First-principles data

CaRuSn [P4/nmm]
functional: r²SCAN
product of resistivity and electron mean free path along the least favourable axis: 99.5 ×10⁻¹⁶ Ω m²

CoSnF6 [R-3]
functional: GW (G₀W₀@r²SCAN)
calculated band gap: 5.52 eV

ordered Hg<sub>0.5</sub>Cd<sub>0.5</sub>S [P3m1]
functional: r²SCAN+rVV10 and r²SCAN
maximum longitudinal piezoelectric modulus e: 0.58 C m⁻²
largest longitudinal piezoelectric charge coefficient: 13.6 pC/N
largest shear component of the piezoelectric strain tensor: 26.1 pC/N
magnitude of the hydrostatic piezoelectric coefficient d<sub>h</sub>: 0.7 pC/N
maximum longitudinal piezoelectric voltage coefficient g<sub>33</sub>*: 108 mV m/N
max. thickness-mode k²: 3.1 %

NaSH [P4/nmm]
functional: r²SCAN+rVV10
sliding barrier ΔE<sub>slide</sub>: 7.35 meV Å⁻²
energy barrier for interlayer sliding at the more resistant gap if two exist: 7.35 meV Å⁻²

Ca<sub>3</sub>BiO<sub>6</sub> [R-3]
functional: r²SCAN
Ca 3d projected DOS at the Fermi level (states/eV per Ca atom): 0.069
Bi 6s projected DOS at the Fermi level (states/eV per Bi atom): 0.002
Bi 6p projected DOS at the Fermi level (states/eV per Bi atom): 0.005
O 2p projected DOS at the Fermi level (states/eV per O atom): 1.06

Pm-3m SrTiO<sub>3</sub>(100)/I4/mmm Ca<sub>2</sub>ZnN<sub>2</sub>(001) junction
functional: r²SCAN+rVV10 with HSE06 band edges
valence band step from Ca<sub>2</sub>ZnN<sub>2</sub> to SrTiO<sub>3</sub>: -1.69 eV
conduction band step from Ca<sub>2</sub>ZnN<sub>2</sub> to SrTiO<sub>3</sub>: 0.0476 eV

CsAg2Cl2I [P21/m]
functional: MACE-MPA-0 (machine-learned potential)
lowest zone-center optical phonon frequency (negative if imaginary): 23.54 cm-1

YSc<sub>2</sub>Al<sub>3</sub>N<sub>6</sub> [P-3m1]
functional: GGA-PBEsol
E<sub>form</sub>: -1.52 eV atom⁻¹

CuRuF<sub>6</sub> [P-1]
functional: r²SCAN
linear pressure coefficient of E<sub>g</sub>: -27.3 meV/GPa
calculated change in band gap per unit volumetric strain: 0.78 eV
calculated a<sub>V</sub> (lowest direct gap): 0.47 eV
logarithmic derivative of the magnetic moment with respect to volume: 0.02
bulk modulus: 28.7 GPa

L10 TiGa [P4/mmm]
functional: r²SCAN, from the Fermi surface
directionally averaged Drude plasma energy: 5.04 eV

Y<sub>12</sub>Pd<sub>6</sub>Al [Im-3]
functional: r²SCAN
number of electrons outside the atoms per formula unit: 0.56

AgCr<sub>2</sub>PaO<sub>8</sub> [I-4m2]
functional: r²SCAN
saturation magnetization: 0.15 T